Simulation summary

At the r²SCAN level, gold gallium germanide (Au₅Ga₂Ge₂) [C2/m] shows an energy of formation of 0.0 eV per atom.
According to r²SCAN+rVV10, gallium incorporated on the aluminum sublattice (2-fold site) in RhAl₃ intermetallic [P4₂/mnm] (1 out of 24) has a density of states within about 0.4 eV of the Fermi level of 0.199 states/eV per atom.